Simulation summary

Formula  Method  Remark  Young's modulus [GPa]  Mean coordination  Mean bond length [Å]  Formation energy [eV/atom]  Pressure [GPa]
amorphous B68H12C11N9 at 2.025 g/cm³  r2SCAN+rVV10  a learned potential made the glass  219.405  4.786  1.717  0.024  -3.780